Li5S3 in I4/mmm by DFT-r2SCAN → total spin moment 0.00 μB/formula unit
Ag$_2$MgI$_4$ in I-42m by DFT-r2SCAN → magnetic moment 0.00 μB per formula unit
Ta$_2$CrC$_3$ in Immm by TPSS (remark: another spin order may be lower) → net magnetic moment 2.20 μB/formula unit
Sc$_{10}$Ge$_3$Bi$_3$ in P-62m by DFT-r2SCAN → magnetic moment per formula unit 0.00 μB
IrNi$_3$ in R-3m by optB88-vdW → total spin moment per formula unit 2.22 μB
TiGe$_2$O$_6$ in Pnnm by DFT-r2SCAN → total magnetic moment 0.00 μB/formula unit
orthorhombic NdFeO$_3$ by DFT-r2SCAN (remark: in its own antiferromagnetic order; 4f moments left out) → total magnetization 0.00 μB per formula unit
FeGeSi in Ima2 by DFT-PBE (remark: another spin order may be lower) → total magnetization per formula unit 1.02 Bohr magnetons
CoCuAl$_2$ in P4/mmm by DFT-PBEsol → total magnetization per formula unit 0.36 Bohr magnetons
LiMnPO$_4$ in Cmcm by r2SCAN+U → net moment per formula unit 0.00 μB
K$_2$ZnTiO$_4$ in Pca2$_1$ by DFT-HSE06 → total magnetization per formula unit 0.00 Bohr magnetons
YAlO$_3$ in P6$_3$cm by DFT-r2SCAN → total magnetic moment 0.00 μB/formula unit
ScHf3Os4 in Im-3m by DFT-r2SCAN → magnetic moment 0.00 μB/formula unit
NdYB2N4 in R32 by DFT-r2SCAN (remark: 4f moments left out) → net moment per formula unit 0.00 μB
Hf2VB6 in P6/mmm by DFT-r2SCAN → total spin moment 0.00 μB/formula unit
cubic perovskite CaFeO$_3$ by WC → total magnetic moment 3.4 μB per formula unit